Simulation summary

Calculations on Y<sub>2</sub>CoIr<sub>2</sub>Rh (C2/m) with DFT-PBEsol yield a cell volume V of 199.6 Å³ and a number of atoms in the cell of 12. With PET-MAD-S 1.6 (machine-learned potential), we obtain for Pb<sub>6</sub>CdSTe<sub>6</sub> (R3m) a cell volume (hexagonal axes, 42 atoms) of 1377 Å³. Calculations on Cr<sub>2</sub>RhAu<sub>5</sub> (I4/mmm) with PET-OMat-S (machine-learned potential) yield a conventional cell volume (Z = 2) of 266.7 Å³. With DFT-r2SCAN, we obtain for Ca<sub>6</sub>AgAuAl<sub>4</sub> (I4/mmm) a unit cell volume of 602.6 Å³, a number of formula units Z of 2 and a volume per atom of 25.11 Å³.